1. InCu2Sr2 (Immm): PET-OMAD-S (machine-learned potential) conventional cell volume 245.7 Å³, number of formula units Z 2
2. AlCoNbLi (P4/nmm): GGA-PBEsol conventional cell volume (Z = 2) 106.6 Å³
3. Cu2TaZr (P4mm): EAM (force field) conventional cell volume (12 atoms) 184.2 Å³, volume per atom 15.35 Å³
4. Cu3Au-type Pt3Mn: r²SCAN conventional cell volume 59.83 Å³, number of formula units Z 1